Computed values

According to GGA-PBEsol, TaZn3 in P4/mmm (remark: without LO-TO splitting) has a highest zone-center phonon of 211 cm⁻¹. At the r²SCAN level, Fe15Ni in Pm-3m, No. 221 (remark: without LO-TO splitting) shows a highest zone-center phonon of 312 cm⁻¹. At the r²SCAN level, KGd(CO3)F2 in Fddd (remark: without LO-TO splitting) shows a highest zone-center phonon of 1508 cm⁻¹. At the r²SCAN level, ScRhTe in F-43m (remark: without LO-TO splitting) shows a highest zone-center phonon of 224 cm⁻¹. At the HSE level, TiAl2 in Cmmm (+6.75% shear strain between [100] and [001]) (remark: without LO-TO splitting) shows a highest zone-center phonon of 394 cm⁻¹. At the r²SCAN+U level, TlCoF3 in Pm-3m, No. 221 (remark: without LO-TO splitting) shows a highest zone-center phonon of 381 cm⁻¹. At the r²SCAN level, LiSr4Si4N8F in P4nc, No. 104 (remark: without LO-TO splitting) shows a highest zone-center phonon of 1124 cm⁻¹. At the PET-MAD-S 1.6 (machine-learned potential) level, Ag2CdSnSe2Te2 in Fmm2, No. 42 (remark: without LO-TO splitting) shows a highest zone-center phonon of 199 cm⁻¹. According to HSE, Y3PdAg2 in P4/mmm, No. 123 (at 1 GPa) (remark: without LO-TO splitting) has a highest zone-center phonon of 159 cm⁻¹. At the r²SCAN+rVV10 level, C6H4CuN5 in P-1, No. 2 (remark: without LO-TO splitting) shows a highest zone-center phonon of 3211 cm⁻¹. According to r²SCAN+rVV10, GaRhSe3 in Pnma, No. 62 (remark: without LO-TO splitting) has a highest zone-center phonon of 291 cm⁻¹. According to r²SCAN, Ca3W2N6 in I4/mmm, No. 139 (-1.2% biaxial strain in the (001) plane) (remark: without LO-TO splitting) has a highest zone-center phonon of 933 cm⁻¹.